Calculated properties

- TiNi₂Au (space group Pmmn): r2SCAN colour CIELAB (L*) 80, colour CIELAB (a*) 3, colour CIELAB (b*) -5, colour CIELAB (C*) 6